DFT results

Crystal	Symmetry	System	Theory	Result
BaAg2InSn	Imm2	-	r2SCAN	electron occupation of the 5p subshell per indium atom 2.5; E_F-referenced center of mass of the occupied In 5p partial DOS -2.60 eV; electron occupation of the 5s subshell per tin atom 1.5; E_F-referenced center of mass of the occupied Sn 5s partial DOS -7.41 eV; electron occupation of the 5p subshell per tin atom 3.4; E_F-referenced center of mass of the occupied Sn 5p partial DOS -2.39 eV
Co2P3O10	P-1	-	r²SCAN+U shifted to the HSE06 gap	refractive index n at 53° from [100] (λ = 589 nm) 1.56; refractive index at 589 nm in a direction 43° from the b axis 1.36; refractive index n at 38° from [100] (λ = 589 nm) 1.68
TaGeSi	P3_212	-	r2SCAN	modulus of elasticity in shear 137 GPa; E 327 GPa
BaMgZn2F8	P-1	conduction electrons	HSE06 + spin-orbit coupling	Seebeck coefficient at 600 K and a carrier concentration of 1e+18 cm⁻³ -506 uV/K; Seebeck coefficient at 600 K and a carrier concentration of 1e+19 cm⁻³ -310 uV/K; Seebeck coefficient at 600 K and a carrier concentration of 1e+20 cm⁻³ -133 uV/K
Sr2MgSi2O7	P2_1/c	-	r2SCAN	electron effective mass 0.46 m_e
NbSi2	Cmcm	-	PBEsol+DMFT	maximum dynamically screened moment of a d shell in the paramagnetic state 0.054 Bohr magnetons; largest instantaneous d-electron local moment 1.706 Bohr magnetons; quasi-particle mass in units of the bare band mass 1.061
CrVTe4	P2_1/c	-	r²SCAN+rVV10	volume 24.9 A^3/atom
ZrPt6Sn	P4/mmm	-	r2SCAN	elastic modulus c11 312 GPa; elastic modulus c12 186 GPa; elastic modulus c13 185 GPa; elastic modulus c33 302 GPa; elastic modulus c44 91.0 GPa; elastic modulus c66 103 GPa
ordered Hf0.5Ti3.5CN	Pmm2	Si substituting for C (site 2 of 2), substitution level 1/8	r2SCAN	near-Fermi-level density of states (DOS, window half-width ≈ 0.4 eV) 0.531 states/eV per atom
Cu2CdSiTeSe3	Cm	-	r2SCAN	c_v at 298 K 0.297 J/(g K)
IrB	P6_3/mmc	-	PET-OMAD-S (machine-learned potential)	volume 10.3 A^3/atom
Pt2InTe3	P-3m1	-	r²SCAN+rVV10	volume 24.8 A^3/atom
Ag2CdSnTe4	I-42m	at a temperature of 300 K	r²SCAN+rVV10	lattice thermal conductivity along the a axis 0.98 W/(m·K); b-direction phonon thermal conductivity k_ph 0.98 W/(m·K); κ_L,c 0.84 W/(m·K)
Fm-3m NaBr(110) on P-421m AgYTe2(100)	-	-	r²SCAN+rVV10 with HSE06 band edges	barrier height for holes going from NaBr to AgYTe2 -3.31 eV; barrier height for electrons going from AgYTe2 to NaBr 0.593 eV
KVSbI6	P312	-	r²SCAN+U+rVV10	V–I nearest-neighbor distance 2.87 Å; Sb–I nearest-neighbor distance 3.03 Å; K–I nearest-neighbor distance 3.43 Å
ordered Hf0.5Zr0.5AsSe	Imm2	-	r2SCAN	imaginary dielectric function ε_2 (interband only) at 0.5 eV 29; imaginary dielectric function ε_2 (interband only) at 0.75 eV 13; imaginary dielectric function ε_2 (interband only) at 1 eV 9.7; imaginary dielectric function ε_2 (interband only) at 1.25 eV 9.7; imaginary dielectric function ε_2 (interband only) at 1.5 eV 14; imaginary dielectric function ε_2 (interband only) at 2 eV 13